Within hybrid DFT (HSE06), As2Cd3PRbZn (space group Pmm2) (on the lattice of RbMg3ZnPAs2) is found to have a calculated smallest valence-to-conduction band gap at the same k-point of 0.899 eV.

Fe3RhTa2 (space group P63/mmc) was studied in DFT (r2SCAN), where its maximum ρλ over the transport axes equals 25.1 ×10⁻¹⁶ Ω m².

Within DFT (r2SCAN), Pd3Au (space group I4/mmm) is found to have a lattice parameter a of 3.956 Å, a lattice parameter c of 7.951 Å, a ρ of 13.78 g/cm^3, an average nearest-neighbour interatomic distance of 2.797 Å and a shortest interatomic distance d_min of 2.797 Å.

Within r²SCAN+U+rVV10, CFeO7S (space group P-1) is found to have an elastic stiffness C44 of 8.5 GPa, an elastic stiffness C55 of 11.8 GPa, an elastic stiffness C66 of 22.0 GPa, an elastic stiffness C14 of -1.7 GPa, an elastic stiffness C15 of -7.1 GPa and an elastic stiffness C16 of -4.8 GPa.

Within DFT (r2SCAN), BBr2Cl3Sc4 (space group C2/m) is found to have a magnitude of the Br quadrupole coupling constant of 53.7 MHz and a highest Br NQR frequency of 27.4 MHz.

Within r²SCAN+U, Ge3MoF9 (space group Cc) is found to have a mean atoms-in-molecules (AIM) charge on Ge of 1.54 e, a mean atoms-in-molecules (AIM) charge on Mo of 2.19 e and a mean atoms-in-molecules (AIM) charge on F of -0.76 e.

Within PBE0, N on the O site next to H at an interstitial site in rutile germanium dioxide is found to have a metastable charge-state transition level (2+/+) referenced to the VBM of 0.53 eV.

Within DFT (r2SCAN), Ba2Ga7Pt12 (space group P-6) is found to have a minimum Pt–Ga interatomic distance of 2.45 Å and a minimum Ba–Pt interatomic distance of 3.26 Å.

Ti2AlN(0001) (P63/mmc)/ZnSe(111)A (F-43m) was studied in r²SCAN+rVV10 (remark: this method failed a lab check: work of separation), where its work of separation W_sep equals 2.42 J m⁻².

Within r²SCAN+rVV10, La6PTe5 (space group C2/m) is found to have a N(EF) including spin-orbit coupling of 0.54 per eV per atom.

Within mBEEF, MnTiW (space group I4mm) (+2% biaxial strain in the (110) plane) (remark: doubtful: the reference from which the result counts may be unsound) is found to have a strain energy Es of 11.29 meV per atom and an average in-plane stress (tensile positive) of 8.078 GPa.

Within r²SCAN+rVV10, a neutral vacancy on the Se sublattice in CuHg2InSe4 (space group Cm) (Se-rich) is found to have a defect formation enthalpy ΔHf of 0.95 eV.

C2H6P10S2 (space group P-1) was studied in HSE06+D3(BJ), where its calculated E_gap equals 0.00 eV.

AlAsO4 (aluminum arsenate) (space group P21) was studied in r²SCAN shifted to the HSE06 gap, where its E_onset (direct absorption, α = 1/μm) equals 7.30 eV, its calculated excess of the optical onset over the energy gap equals 1.02 eV, its E_onset (direct absorption, α = 10/μm) equals 7.60 eV, its α_direct at λ = 589 nm equals 0.00 per μm and its ideal solar conversion efficiency of a 0.5 micron thick PV cell without phonon-assisted absorption equals 0.0 %.

Within DFT (r2SCAN), Au5PtSr6 (space group Cmmm) is found to have a maximum ρλ over the transport axes of 12.9 ×10⁻¹⁶ Ω m².

Within a learned potential, SiO2-MgO-Ta2O5-La2O3 glass (molar ratio 47.6:46.6:3.2:2.6) is found to have a mass density of 3.304 g/cm^3, a total atomic number density of 77.084 atoms/nm³ and an average coordination number of the cations of 4.625.

Within DFT (r2SCAN), C2CoY (space group Amm2) is found to have a resistivity temperature coefficient α at room temperature of 0.45 % per K, a specific electrical resistance at 77 K of 4.6 uOhm cm, a 300 K resistivity of a 8 nm line along the most conductive of the three axes of 72 uOhm cm, a current-weighted MFP at room temperature of 5.3 nm, a τ_Drude (300 K) of 19 fs and a κe (Wiedemann–Franz, 300 K) of 13 W m⁻¹ K⁻¹.

Within DFT (PBEsol), CoMn2Pd3Pt2 (space group Amm2) is found to have a ΔHf of -0.16 eV per atom.

Within HSE06 + SOC, GaP0.125As0.875/AlP0.4375As0.5625 grown on GaP0.125As0.875(001) is found to have a conduction band offset (AlP0.4375As0.5625 relative to GaP0.125As0.875) of -0.211 eV, a valence band offset (GaP0.125As0.875 relative to AlP0.4375As0.5625) of 0.708 eV, a calculated Eg(GaAs0.875P0.125) of 1.466 eV and a calculated Eg(AlAs0.5625P0.4375) of 1.963 eV.

Rb4S12SnU3 (space group Im-3m) was studied in hybrid DFT (HSE06), where its calculated E_gap equals 1.05 eV.

Within HSE06 + SOC, conduction-band electrons in C16H20FeN14S2 (space group P-1) (remark: The electrons are so heavy that they may hop rather than move in bands, which the calculation assumes) is found to have a S (300 K, doping 1e+18 cm⁻³) of -718 μV/K, a S (300 K, doping 1e+19 cm⁻³) of -520 μV/K, a S (300 K, doping 1e+20 cm⁻³) of -320 μV/K and a S (300 K, doping 1e+21 cm⁻³) of -108 μV/K.

Within MACE-MPA-0 (machine-learned potential), NiP3Si2 (space group Imm2) is found to have a mean atomic volume of 17.2 Å^3/atom.

Bi2CaO6 (space group P-31m) was studied in perturbation theory (r²SCAN), where its AMSET input high-frequency relative permittivity equals 4.3.

CoGaTi4 (space group P4/mcc) was studied in DFT (r2SCAN), where its mean atoms-in-molecules (AIM) charge on Ti equals 0.88 e, its mean atoms-in-molecules (AIM) charge on Co equals -2.06 e and its mean atoms-in-molecules (AIM) charge on Ga equals -1.48 e.

Within PBEsol+DMFT, AgMnInS3 (space group P1) (+2% biaxial strain in the (001) plane) is found to have a max. long-lived d moment (PM state) of 4.726 μB and a max. d-shell μ_inst of 4.755 μB.

Ba2Mg12Si7 (space group P-6) was studied in DFT (r2SCAN), where its elastic stiffness C11 equals 113 GPa, its elastic stiffness C12 equals 30.1 GPa, its elastic stiffness C13 equals 20.4 GPa, its elastic stiffness C33 equals 121 GPa and its elastic stiffness C44 equals 35.2 GPa.

Bi6Ca4O13 (space group Amm2) was studied in DFT (r2SCAN), where its max. phonon frequency equals 733 cm^-1, its highest zone-centre LO frequency equals 715 cm^-1, its mean phonon frequency equals 266 cm^-1, its Debye temperature from the first moment of the phonon density of states equals 511 K, its largest gap in the phonon spectrum equals 36 cm^-1 and its energy of zero-point lattice vibrations equals 49.5 meV per atom.

Within DFT (r2SCAN), SrPdAs (space group P-6m2) is found to have an Im ε_inter at ħω = 0.5 eV of 3.9, an Im ε_inter at ħω = 0.75 eV of 4.6, an Im ε_inter at ħω = 1 eV of 24, an Im ε_inter at ħω = 1.25 eV of 4.7, an Im ε_inter at ħω = 1.5 eV of 2.3 and an Im ε_inter at ħω = 2 eV of 8.7.

Ba4OSSe2 (space group Imma) was studied in hybrid DFT (HSE06), where its calculated E_gap equals 2.59 eV.

La5Gd3O12 (space group P1) was studied in DFT (r2SCAN), where its magnetization equals 0.23 T.

O13Sb2Se4 (space group Pc) was studied in DFT (r2SCAN), where its ΔHf equals -0.97 eV per atom.

Within DFT (r2SCAN), GaNi2Si (space group P4/mmm) is found to have a maximum ρλ over the transport axes of 16.1 ×10⁻¹⁶ Ω m².